Simulation summary

## C14H15N3O [#4]
r²SCAN+rVV10 shifted to the HSE06 gap results
direct absorption onset at α = 1 μm⁻¹: 5.15 eV
calculated E_onset − Eg: 0.71 eV
direct absorption onset at α = 10 μm⁻¹: 5.59 eV
direct absorption coefficient at 589 nm: 0.00 per μm
ideal solar cell efficiency for a 0.5 μm thick absorber with direct absorption only: 0.0 %

## O8P2Rb2V [#19]
r²SCAN+U shifted to the HSE06 gap results
direct absorption onset at α = 1 μm⁻¹: 5.82 eV
calculated E_onset − Eg: 1.45 eV
direct absorption onset at α = 10 μm⁻¹: 5.91 eV
direct absorption coefficient at 589 nm: 0.00 per μm
ideal solar cell efficiency for a 0.5 μm thick absorber with direct absorption only: 0.0 %

## C19H17N [#4]
r²SCAN+rVV10 shifted to the HSE06 gap results
direct absorption onset at α = 1 μm⁻¹: 3.78 eV
calculated E_onset − Eg: 0.13 eV
direct absorption onset at α = 10 μm⁻¹: 3.91 eV
direct absorption coefficient at 589 nm: 0.00 per μm
ideal solar cell efficiency for a 0.5 μm thick absorber with direct absorption only: 0.4 %

## KEu(SeO4)2 [P-1]
r²SCAN shifted to the HSE06 gap results
direct absorption onset at α = 1 μm⁻¹: 3.14 eV
calculated E_onset − Eg: 0.03 eV
direct absorption onset at α = 10 μm⁻¹: 3.21 eV
direct absorption coefficient at 589 nm: 0.00 per μm
ideal solar cell efficiency for a 0.5 μm thick absorber with direct absorption only: 3.1 %